Within BLYP, alpha-FeBiO3 is found to have a unit cell volume (hexagonal axes) of 408.0 Å³ and a number of formula units Z of 6.

Within Tersoff (force field), SiGe3 (P-4m2) is found to have a unit cell volume of 87.74 Å³, a number of formula units Z of 1 and a volume per atom of 21.94 Å³.

cubic In4P3N (P-43m) was studied in DFT (PBEsol), where its volume of the conventional unit cell equals 180.7 Å³ and its number of atoms in the cell equals 8.

Within BEEF-vdW, monoclinic ZnHg3SeTe3 (Pm) is found to have a cell volume of 276.5 Å³, a number of formula units Z of 1 and a volume per atom of 34.56 Å³.

Within r2SCAN meta-GGA, CoPtCu2Al4 (P4mm) (remark: doubtful: it relaxed to a cell whose proportions differ from the given one's by over 8%) is found to have a unit cell volume of 103.7 Å³, a number of formula units Z of 1 and a volume per atom of 12.96 Å³.

Within r2SCAN+rVV10, monoclinic CuScBaTe3 (P21/m) is found to have a conventional cell volume (Z = 2) of 362.6 Å³ and a volume per atom of 30.22 Å³.

Within SevenNet-l3i5 (machine-learned potential), tetragonal NiCuYB2C (I-4m2) is found to have a conventional cell volume of 133.9 Å³ and a number of atoms in the cell of 12.

rhombohedral CdCaC2O6 (R-3) was studied in PET-OMat-S (machine-learned potential), where its volume of the conventional unit cell (hexagonal axes, 30 atoms) equals 371.2 Å³ and its volume per atom equals 12.37 Å³.

Within r2SCAN meta-GGA, monoclinic AlZnSrF7 (C2/c) is found to have a unit cell volume (80 atoms) of 923.2 Å³.

Within HSE06 hybrid DFT, orthorhombic W3CrSi8 (C222) is found to have a conventional cell volume (24 atoms) of 309.2 Å³.

Within r2SCAN+rVV10, orthorhombic BiYCl6 (Fdd2) is found to have a cell volume (64 atoms) of 2001 Å³.

Within DFT (PBEsol), ScAlB2N4 (R3m) is found to have a volume of the unit cell (hexagonal axes, 24 atoms) of 213.4 Å³ and a volume per atom of 8.893 Å³.

Ba6Ni5Se15 (R32) was studied in DFT (PBEsol), where its cell volume (hexagonal axes, Z = 3) equals 1899 Å³.

triclinic ZnZr6O (P-1) was studied in r2SCAN meta-GGA, where its unit cell volume equals 156.6 Å³ and its number of formula units Z equals 1.

Within DFT (PBEsol), Zr3Ge (Pm-3m) is found to have a unit-cell volume (Z = 1) of 78.65 Å³.

Within DFT-LDA, cubic RhIr3 (Pm-3m) is found to have a unit cell volume (4 atoms) of 54.71 Å³.

ScNiP (P-6m2) was studied in r2SCAN meta-GGA, where its unit cell volume (Z = 1) equals 44.40 Å³.

orthorhombic MoGeSi (Pnma) was studied in PET-MAD-S 1.6 (machine-learned potential), where its unit-cell volume (12 atoms) equals 177.9 Å³.

Within r2SCAN+rVV10, orthorhombic BP (Fmm2) is found to have a unit cell volume of 133.4 Å³, a number of atoms in the cell of 8 and a volume per atom of 16.68 Å³.

hexagonal CaBa5 (P-62m) was studied in SevenNet-0 (machine-learned potential), where its unit cell volume (6 atoms) equals 363.7 Å³ and its volume per atom equals 60.62 Å³.

Within DFT (PBEsol), rhombohedral YBaB2O6 (R-3) is found to have a conventional cell volume (hexagonal axes) of 423.2 Å³ and a number of atoms in the cell of 30.

Within vdW-DF-cx, rock-salt AgBr is found to have a unit-cell volume of 185.9 Å³, a number of formula units Z of 4 and a volume per atom of 23.24 Å³.

rhombohedral V2ZrC2 (R-3m) was studied in DFT (PBEsol), where its unit-cell volume (hexagonal axes) equals 173.2 Å³, its number of atoms in the cell equals 15 and its volume per atom equals 11.55 Å³.

Cd8SeTe7 (Pmm2) was studied in HISS, where its cell volume V (16 atoms) equals 542.8 Å³ and its volume per atom equals 33.92 Å³.